r2SCAN+rVV10 run on Cd5OS4 [P-4m2] finished: B_0 = 71 GPa
SevenNet-l3i5 (machine-learned potential) run on BaMg2As2O8 [R-3, #148] finished: B_0 = 59 GPa